compound & space group & theory & result \\
\hline
KBC3N3 & P-31m & r2SCAN meta-GGA & unit cell volume (Z = 2) 315.5 Å³ \\
Cs2TeBr & Cmcm & r2SCAN+rVV10 & unit cell volume (Z = 4) 811.5 Å³; volume per atom 50.72 Å³ \\
BaCrAs & P4/nmm & r2SCAN+rVV10 & unit cell volume (6 atoms) 152.9 Å³ \\
TiPdPt6 & P4/mmm & r2SCAN meta-GGA & unit cell volume 120.7 Å³; number of atoms in the cell 8 \\
wurtzite ZnTe & P63mc & GGA-PBE & unit cell volume 122.7 Å³; number of atoms in the cell 4 \\
La8Ir4Ag & C2/m & r2SCAN meta-GGA & unit cell volume 809.9 Å³; number of atoms in the cell 26 \\
Nb3Pd4Si4 & Immm & HSE06 hybrid DFT & unit cell volume (22 atoms) 333.2 Å³; volume per atom 15.15 Å³ \\
Ba2ZnPb & Fm-3m & SevenNet-0 (machine-learned potential) & unit cell volume (Z = 4) 612.2 Å³ \\
PbMgS2 & I-42d & r2SCAN meta-GGA & unit cell volume (Z = 4) 451.5 Å³ \\
Sc3AlSe3S3 & R3 & r2SCAN meta-GGA & unit cell volume (hexagonal axes, Z = 3) 653.0 Å³ \\
Li & Im-3m & r2SCAN meta-GGA & unit cell volume (2 atoms) 42.10 Å³; volume per atom 21.05 Å³ \\
Ti3NbP5 & P21/m & r2SCAN+rVV10 & unit cell volume (36 atoms) 562.7 Å³; volume per atom 15.63 Å³ \\
NiRh3O6 & R3 & r2SCAN meta-GGA & unit cell volume (hexagonal axes, Z = 3) 308.4 Å³; volume per atom 10.28 Å³ \\
1T-VS2 & P-3m1 & DFT-LDA & unit cell volume (3 atoms) 46.25 Å³; volume per atom 15.42 Å³ \\
HfCuB & Cmcm & r2SCAN meta-GGA & unit cell volume 148.4 Å³; number of formula units Z 4 \\
Sc6WO12 & R-3 & r2SCAN meta-GGA & unit cell volume (hexagonal axes) 651.3 Å³; number of atoms in the cell 57 \\